First-principles data

formula, space group, theory, elastic constant (C11) [GPa], elastic constant (C12) [GPa], elastic constant (C13) [GPa], elastic constant (C22) [GPa], elastic constant (C23) [GPa], elastic constant (C33) [GPa]
Au2 Ge1 Te3, No. 44, r²SCAN+rVV10, 90.5, 40.9, 58.6, 82.0, 45.3, 63.4